With DFT-r2SCAN, we obtain for Au3PSSe3 in Cm (remark: without LO-TO splitting) an ω_max(Γ) of 484 1/cm.